Simulation summary

r2SCAN, for the best-conducting or the mean polarisation predicts that K2Cu3Se3 in P-62m (wavelength: 633, thickness: 10) has an energy of the lowest-lying plasmon mode for the most conducting or the mean polarization of 1.77 eV.
PET-OMAD-S (machine-learned potential) predicts that In3AlP4 in P-4m2 has a VRH shear modulus G of 33.00 GPa, a Young's modulus (Voigt–Reuss–Hill average) of 85.54 GPa, an elastic constant C11 of 121.1 GPa, an elastic constant C12 of 34.13 GPa, an elastic constant C13 of 55.59 GPa and an elastic constant C33 of 96.26 GPa.
r2SCAN meta-GGA gives PdInSn in Pnma a total magnetic moment per atom of 0.00 μB/atom.
EAM (force field) predicts that AlCoCu2 in P4mm (remark: doubtful: it relaxed to a cell whose proportions differ from the given one's by over 8%) has a lowest optical phonon frequency at Γ (imaginary shown as negative) of 159.1 cm^-1.
DFT (PBEsol) gives hcp Sc in P63/mmc a lattice parameter along the a axis of 3.277 Å, a lattice constant c of 5.082 Å, a crystal density of 3.159 g/cm^3, a mean nearest-neighbour distance of 3.168 Å, a shortest Sc nearest-neighbour distance of 3.168 Å and a maximum first-shell bond length around scandium of 3.277 Å. As measured, it has a = 3.309, c = 5.274 Å (hcp, 298 K) and a density of 2.99 g/cm³ (hexagonal, 298 K).
r2SCAN meta-GGA gives Sr6NiZnSn in Immm a calculated energy band gap of 0.00 eV.
r2SCAN+rVV10 predicts that Ge2Te3 in R3 has a cell volume per atom of 48.1 A^3/atom.
r2SCAN meta-GGA gives L10 MnIr a crystal density of 15.14 g/cm^3, a signed distance to the hull of all other phases (positive above) of -132 meV per atom, a cohesive energy of the solid of 5.65 eV/atom and a Fermi-level density of states of 0.47 per eV per atom.
r2SCAN+U predicts that KYTi2O6 in Pmc21 has a calculated smallest direct band-gap energy E_g,dir of 3.19 eV.
MACE-MPA-0 (machine-learned potential) gives In2GaAs2Sb in I-4m2 a lowest optical phonon frequency at Γ (imaginary shown as negative) of 48.58 cm^-1.
DFT (PBEsol) predicts that dizirconium silicide in I4/mcm has a ρ_ab (phonon-limited, 300 K) of 29.43 μΩ·cm, a c-axis electron-phonon resistivity at room temperature of 11.76 μΩ·cm, a λ of 0.210 and an electron MFP at room temperature of 9.568 nm. When it is measured, the resistivity is 49.4 μΩ cm (tetragonal).
r2SCAN meta-GGA predicts that Zn2Si2As3P in Fmm2 (temperature: 300, doping: 18) has a conductivity effective mass m_c* at an electron concentration of 10¹⁸ cm⁻³ and 300 K of 0.20 m_e, a Fermi surface complexity factor at an electron concentration of 10¹⁸ cm⁻³ and 300 K of 1.8, a (S²σ)_max for electron doping along the highest-PF axis (CRTA, τ = 10 fs, T = 300 K) of 22.7 μW/(cm K²), a conductivity effective mass m_c* at a hole concentration of 10¹⁸ cm⁻³ and 300 K of 0.29 m_e, a Fermi surface complexity factor at a hole concentration of 10¹⁸ cm⁻³ and 300 K of 2.5 and a best-axis power factor S²σ at optimal hole doping at room temperature for a relaxation time of 10 fs of 12.4 μW/(cm K²).